Computed values

crystal, symmetry, functional, result
ordered Na1.5Li1.5FeF6, Ia-3d, r2SCAN+U, number of electrons in occupied 3d states per Fe atom 5.5; mean energy of the filled iron 3d states measured from the valence band edge -4.90 eV; number of electrons in occupied 2p states per F atom 5.8; mean energy of the filled fluorine 2p states measured from the valence band edge -1.96 eV
Gd4N2SeS2, C2/m, DFT-r2SCAN, number of electrons in occupied 4p states per Se atom 4.6; mean energy of the filled selenium 4p states measured from the valence band edge -2.62 eV; number of electrons in occupied 3p states per S atom 4.8; mean energy of the filled sulfur 3p states measured from the valence band edge -2.31 eV
BaIrInSn, R3m, DFT-r2SCAN, number of electrons in occupied 5p states per In atom 2.3; In 5p-band center vs. E_F (occupied states) -2.73 eV; number of electrons in occupied 5s states per Sn atom 1.4; Sn 5s-band center vs. E_F (occupied states) -7.55 eV; number of electrons in occupied 5p states per Sn atom 2.9; Sn 5p-band center vs. E_F (occupied states) -2.97 eV
La2YPd2AgIn3, Amm2, DFT-r2SCAN, number of electrons in occupied 5p states per In atom 2.2; In 5p-band center vs. E_F (occupied states) -2.10 eV
Ce4Rh12Si, Im-3m, DFT-r2SCAN, number of electrons in occupied 3p states per Si atom 2.6; Si 3p-band center vs. E_F (occupied states) -4.31 eV
Ba2SnGe2, Cmmm, DFT-r2SCAN, number of electrons in occupied 5p states per Ba atom 6.0; Ba 5p-band center vs. E_F (occupied states) -13.84 eV; number of electrons in occupied 5s states per Sn atom 1.7; Sn 5s-band center vs. E_F (occupied states) -6.73 eV; number of electrons in occupied 5p states per Sn atom 3.2; Sn 5p-band center vs. E_F (occupied states) -1.52 eV
LaNbO3(TeO3), P-1, DFT-r2SCAN, number of electrons in occupied 5s states per Te atom 1.4; mean energy of the filled tellurium 5s states measured from the valence band edge -7.94 eV; number of electrons in occupied 5p states per Te atom 1.9; mean energy of the filled tellurium 5p states measured from the valence band edge -4.27 eV; number of electrons in occupied 2p states per O atom 4.9; mean energy of the filled oxygen 2p states measured from the valence band edge -2.34 eV
MnScN2, C2/m, DFT-r2SCAN, number of electrons in occupied 3d states per Mn atom 5.1; mean energy of the filled manganese 3d states measured from the valence band edge -3.36 eV; number of electrons in occupied 3d states per Sc atom 1.4; mean energy of the filled scandium 3d states measured from the valence band edge -3.82 eV; number of electrons in occupied 2p states per N atom 4.3; mean energy of the filled nitrogen 2p states measured from the valence band edge -3.81 eV
Fe2Mo2O7(SeO3)2·H2O, C2/c, r2SCAN+U, number of electrons in occupied 3d states per Fe atom 5.6; mean energy of the filled iron 3d states measured from the valence band edge -5.65 eV; number of electrons in occupied 4d states per Mo atom 3.3; mean energy of the filled molybdenum 4d states measured from the valence band edge -4.08 eV; number of electrons in occupied 1s states per H atom 0.3; mean energy of the filled hydrogen 1s states measured from the valence band edge -7.55 eV
BaIr2Ga3, Cmcm, DFT-r2SCAN, number of electrons in occupied 4p states per Ga atom 2.3; Ga 4p-band center vs. E_F (occupied states) -3.59 eV
C14H14CuN2O6, P-1, r2SCAN+rVV10, number of electrons in occupied 2p states per C atom 2.5; mean energy of the filled carbon 2p states measured from the valence band edge -5.96 eV; number of electrons in occupied 2p states per O atom 4.7; mean energy of the filled oxygen 2p states measured from the valence band edge -4.55 eV
WNiPt14, P4/mmm, DFT-r2SCAN, number of electrons in occupied 5d states per W atom 4.7; W 5d-band center vs. E_F (occupied states) -4.03 eV; number of electrons in occupied 3d states per Ni atom 8.7; Ni 3d-band center vs. E_F (occupied states) -2.10 eV; number of electrons in occupied 5d states per Pt atom 8.9; Pt 5d-band center vs. E_F (occupied states) -3.55 eV
europium(II) thiocyanate, C2/c, DFT-r2SCAN, number of electrons in occupied 5d states per Eu atom 0.9; mean energy of the filled europium 5d states measured from the valence band edge -6.19 eV; number of electrons in occupied 4f states per Eu atom 6.9; mean energy of the filled europium 4f states measured from the valence band edge -0.13 eV; number of electrons in occupied 2p states per C atom 2.1; mean energy of the filled carbon 2p states measured from the valence band edge -7.01 eV
CoPd3Al6, P3m1, DFT-r2SCAN, number of electrons in occupied 3d states per Co atom 8.1; Co 3d-band center vs. E_F (occupied states) -1.36 eV; number of electrons in occupied 4d states per Pd atom 9.3; Pd 4d-band center vs. E_F (occupied states) -4.24 eV; number of electrons in occupied 3p states per Al atom 2.1; Al 3p-band center vs. E_F (occupied states) -3.58 eV
Ba2PdIn7, P-4m2, DFT-r2SCAN, number of electrons in occupied 5p states per Ba atom 6.0; Ba 5p-band center vs. E_F (occupied states) -14.00 eV; number of electrons in occupied 4d states per Pd atom 9.5; Pd 4d-band center vs. E_F (occupied states) -2.47 eV; number of electrons in occupied 5s states per In atom 1.1; In 5s-band center vs. E_F (occupied states) -5.72 eV
KLaSiSe4, P21, r2SCAN+rVV10, number of electrons in occupied 4p states per Se atom 4.7; mean energy of the filled selenium 4p states measured from the valence band edge -1.83 eV
U5O12Cl, Pmma, r2SCAN+U, number of electrons in occupied 3p states per Cl atom 5.3; mean energy of the filled chlorine 3p states measured from the valence band edge -2.95 eV
Cs3Na2I3Cl2, I4/mmm, r2SCAN+rVV10, number of electrons in occupied 5p states per Cs atom 6.0; mean energy of the filled cesium 5p states measured from the valence band edge -7.14 eV; number of electrons in occupied 5p states per I atom 5.7; mean energy of the filled iodine 5p states measured from the valence band edge -0.62 eV; number of electrons in occupied 3p states per Cl atom 5.8; mean energy of the filled chlorine 3p states measured from the valence band edge -1.97 eV
ScHf2Zr5, I4/mmm, DFT-r2SCAN, number of electrons in occupied 3d states per Sc atom 1.8; Sc 3d-band center vs. E_F (occupied states) -1.23 eV; number of electrons in occupied 5d states per Hf atom 3.0; Hf 5d-band center vs. E_F (occupied states) -1.36 eV; number of electrons in occupied 4d states per Zr atom 3.1; Zr 4d-band center vs. E_F (occupied states) -1.36 eV
ScBeB4, Pbam, DFT-r2SCAN, number of electrons in occupied 3d states per Sc atom 1.8; Sc 3d-band center vs. E_F (occupied states) -3.59 eV; number of electrons in occupied 2p states per B atom 2.5; B 2p-band center vs. E_F (occupied states) -4.62 eV
Ag6Ga2Sn, C2/c, DFT-r2SCAN, number of electrons in occupied 5s states per Sn atom 1.5; Sn 5s-band center vs. E_F (occupied states) -7.33 eV; number of electrons in occupied 5p states per Sn atom 2.7; Sn 5p-band center vs. E_F (occupied states) -3.42 eV
NaTlUBr6, P-31c, r2SCAN+U, number of electrons in occupied 6s states per Tl atom 2.0; mean energy of the filled thallium 6s states measured from the valence band edge -3.68 eV; number of electrons in occupied 6p states per Tl atom 0.7; number of electrons in occupied 6d states per U atom 2.2; number of electrons in occupied 5f states per U atom 2.8; mean energy of the filled uranium 5f states measured from the valence band edge -0.83 eV
CuSeO3·2H2O, P212121, r2SCAN+U, number of electrons in occupied 3d states per Cu atom 9.2; mean energy of the filled copper 3d states measured from the valence band edge -3.06 eV; number of electrons in occupied 1s states per H atom 0.4; mean energy of the filled hydrogen 1s states measured from the valence band edge -7.05 eV; number of electrons in occupied 4p states per Se atom 2.1; mean energy of the filled selenium 4p states measured from the valence band edge -4.61 eV
Sc6Ru5Ga, Immm, DFT-r2SCAN, number of electrons in occupied 4p states per Ga atom 2.6; Ga 4p-band center vs. E_F (occupied states) -2.36 eV